Computed values

formula  symmetry  system  method  mean fractional linewidth ⟨Γ/ω⟩ at room temperature from the r2SCAN+U phonon Boltzmann equation [%]  proportion of κ_lat due to intermode phonon tunnelling at room temperature (Boltzmann transport, r²SCAN+U) [%]
CaCuV2O7  P21/c  temperature: 300  Boltzmann equation in r2SCAN+U  3.45  30.16